Calculated properties

[DFT-r2SCAN] calcium nickel aluminum silicide Ca2NiAl4Si2 (I4/mmm, tetragonal): mean atomic volume = 18.6 Å³ per atom
[rev-vdW-DF2] Li2ZrCl6 (lithium zirconium chloride) (R-3, rhombohedral): mean atomic volume = 22.4 Å³ per atom
[DFT-r2SCAN] ordered Zn0.2Hg0.8S0.4Se0.6 (Imm2, orthorhombic): mean atomic volume = 26.8 Å³ per atom
[DFT-r2SCAN] gadolinium cobalt silicide GdCo9Si2 (I4_1/amd, tetragonal): mean atomic volume = 12.3 Å³ per atom